Simulation summary

Bi11Sc12AsO48 [C2] by r²SCANh (remark: with spin-orbit coupling) → energy above the lowest-energy combination of other phases 51 meV per atom
orthorhombic cobalt diselenide by r²SCAN + spin-orbit coupling → orbital magnetic moment of cobalt with spins along the b axis 0.051 μB, orbital magnetic moment of selenium with spins along the b axis 0.005 μB, orbital moment of Co for c-axis magnetisation 0.052 μB, orbital moment of Se for c-axis magnetisation 0.003 μB
BiCuO2 [P63/mmc] by r²SCAN shifted to the HSE06 gap + spin-orbit coupling → long-wavelength refractive index 2.45, electronic contribution to the dielectric constant 6.00, optical constant n at 589 nm 2.69, zero-frequency electronic birefringence Δn(0) 0.166, Δn(589 nm) 0.247, direct optical absorption onset E_onset at 1 μm⁻¹ 2.33 eV
monoclinic Rb2NaYCl6 [P21/c, No. 14] by r²SCAN+rVV10 → me* (DOS) 5.1 m_0, conduction-band effective DOS at 300 K 2.9e+20 per cm³, energy separation between the two lowest conduction bands 0.00 eV, hole effective mass 5.6 m_0, valence band DOS mass 10 m_0, Nv at 300 K 8.5e+20 per cm³